{"compound": "Ca2P2O7", "space_group": "C2/m, no. 12", "method": "PET-OMat-S (machine-learned potential)", "min. optical phonon freq. at Γ (imag. as negative) [cm-1]": 67.96}
{"compound": "Rb2CaMgSb2", "space_group": "P-4m2, no. 115", "method": "HSE06", "K0 [GPa]": 21}